BaLa$_2$PdO$_5$ (space group P4/mbm) was studied in r²SCAN, where its vibrational free energy (50 K) equals 47 meV/atom, its vibrational free energy (100 K) equals 44 meV/atom, its vibrational free energy (200 K) equals 29 meV/atom, its vibrational free energy (298 K) equals 5 meV/atom, its vibrational free energy (600 K) equals -108 meV/atom and its vibrational free energy (1000 K) equals -315 meV/atom.
Within r2SCAN+U, Mg$_2$MnF$_6$ (space group P-31m) is found to have a vibrational free energy (50 K) of 56 meV/atom, a vibrational free energy (100 K) of 55 meV/atom, a vibrational free energy (200 K) of 46 meV/atom, a vibrational free energy (298 K) of 28 meV/atom, a vibrational free energy (600 K) of -63 meV/atom and a vibrational free energy (1000 K) of -241 meV/atom.
Fe$_2$AlB$_2$ MAB phase was studied in r²SCAN, where its vibrational free energy (50 K) equals 77 meV/atom, its vibrational free energy (100 K) equals 77 meV/atom, its vibrational free energy (200 K) equals 71 meV/atom, its vibrational free energy (298 K) equals 59 meV/atom, its vibrational free energy (600 K) equals -12 meV/atom and its vibrational free energy (1000 K) equals -160 meV/atom.
Within r²SCAN, IrCuAl$_2$ (space group Cmme) is found to have a vibrational free energy (50 K) of 42 meV/atom, a vibrational free energy (100 K) of 40 meV/atom, a vibrational free energy (200 K) of 26 meV/atom, a vibrational free energy (298 K) of 3 meV/atom, a vibrational free energy (600 K) of -109 meV/atom and a vibrational free energy (1000 K) of -317 meV/atom.
Within r²SCAN, τ-Mo$_2$Co$_{21}$B$_6$ is found to have a vibrational free energy (50 K) of 54 meV/atom, a vibrational free energy (100 K) of 52 meV/atom, a vibrational free energy (200 K) of 43 meV/atom, a vibrational free energy (298 K) of 24 meV/atom, a vibrational free energy (600 K) of -71 meV/atom and a vibrational free energy (1000 K) of -254 meV/atom.
Within r²SCAN, Ca$_2$SnO$_2$S$_2$ (space group C2/m) is found to have a vibrational free energy (50 K) of 48 meV/atom, a vibrational free energy (100 K) of 45 meV/atom, a vibrational free energy (200 K) of 32 meV/atom, a vibrational free energy (298 K) of 10 meV/atom, a vibrational free energy (600 K) of -98 meV/atom and a vibrational free energy (1000 K) of -299 meV/atom.
Na$_3$Cd$_2$SbO$_6$ (space group C2/m) was studied in r²SCAN, where its vibrational free energy (50 K) equals 55 meV/atom, its vibrational free energy (100 K) equals 53 meV/atom, its vibrational free energy (200 K) equals 42 meV/atom, its vibrational free energy (298 K) equals 23 meV/atom, its vibrational free energy (600 K) equals -75 meV/atom and its vibrational free energy (1000 K) equals -262 meV/atom.
ScO$_2$ (space group C2/m) was studied in r²SCAN, where its vibrational free energy (50 K) equals 75 meV/atom, its vibrational free energy (100 K) equals 74 meV/atom, its vibrational free energy (200 K) equals 69 meV/atom, its vibrational free energy (298 K) equals 57 meV/atom, its vibrational free energy (600 K) equals -13 meV/atom and its vibrational free energy (1000 K) equals -162 meV/atom.
YMg2Cr3S8 (space group R-3m) was studied in r²SCAN, where its vibrational free energy (50 K) equals 45 meV/atom, its vibrational free energy (100 K) equals 43 meV/atom, its vibrational free energy (200 K) equals 31 meV/atom, its vibrational free energy (298 K) equals 9 meV/atom, its vibrational free energy (600 K) equals -97 meV/atom and its vibrational free energy (1000 K) equals -297 meV/atom.
Within r2SCAN+rVV10, CrW3S8 (space group P-6m2) is found to have a vibrational free energy (50 K) of 52 meV/atom, a vibrational free energy (100 K) of 51 meV/atom, a vibrational free energy (200 K) of 40 meV/atom, a vibrational free energy (298 K) of 21 meV/atom, a vibrational free energy (600 K) of -75 meV/atom and a vibrational free energy (1000 K) of -261 meV/atom.
Within r²SCAN, Zn$_3$WN$_4$ (space group I-42m) is found to have a vibrational free energy (50 K) of 68 meV/atom, a vibrational free energy (100 K) of 66 meV/atom, a vibrational free energy (200 K) of 56 meV/atom, a vibrational free energy (298 K) of 39 meV/atom, a vibrational free energy (600 K) of -51 meV/atom and a vibrational free energy (1000 K) of -224 meV/atom.
MgIrTaO$_6$ (space group P4$_2$nm) was studied in r²SCAN, where its vibrational free energy (50 K) equals 71 meV/atom, its vibrational free energy (100 K) equals 70 meV/atom, its vibrational free energy (200 K) equals 62 meV/atom, its vibrational free energy (298 K) equals 48 meV/atom, its vibrational free energy (600 K) equals -32 meV/atom and its vibrational free energy (1000 K) equals -193 meV/atom.
Within r²SCAN, tremolite Ca$_2$Mg$_5$Si$_8$O$_{22}$(OH)$_2$ is found to have a vibrational free energy (50 K) of 102 meV/atom, a vibrational free energy (100 K) of 102 meV/atom, a vibrational free energy (200 K) of 97 meV/atom, a vibrational free energy (298 K) of 86 meV/atom, a vibrational free energy (600 K) of 22 meV/atom and a vibrational free energy (1000 K) of -113 meV/atom.
Within r2SCAN+U, Ba$_3$CoNb$_2$O$_9$ (space group P-3m1) is found to have a vibrational free energy (50 K) of 56 meV/atom, a vibrational free energy (100 K) of 53 meV/atom, a vibrational free energy (200 K) of 42 meV/atom, a vibrational free energy (298 K) of 22 meV/atom, a vibrational free energy (600 K) of -78 meV/atom and a vibrational free energy (1000 K) of -268 meV/atom.
C$_4$H$_{12}$O$_{14}$P$_2$Zn (space group P-1) was studied in r2SCAN+rVV10, where its vibrational free energy (50 K) equals 181 meV/atom, its vibrational free energy (100 K) equals 180 meV/atom, its vibrational free energy (200 K) equals 174 meV/atom, its vibrational free energy (298 K) equals 163 meV/atom, its vibrational free energy (600 K) equals 109 meV/atom and its vibrational free energy (1000 K) equals -5 meV/atom.
AgScV$_2$O$_7$ (space group C2) was studied in r²SCAN, where its vibrational free energy (50 K) equals 68 meV/atom, its vibrational free energy (100 K) equals 66 meV/atom, its vibrational free energy (200 K) equals 54 meV/atom, its vibrational free energy (298 K) equals 34 meV/atom, its vibrational free energy (600 K) equals -62 meV/atom and its vibrational free energy (1000 K) equals -243 meV/atom.